At the PET-OMat-S (machine-learned potential) level, Co₂Ta (#65) shows a conventional cell volume (Z = 4) of 153.1 Å³.
At the LDA level, NaLiSe2 (P63/mmc) shows a conventional cell volume of 164.2 Å³ and a number of atoms in the cell of 8.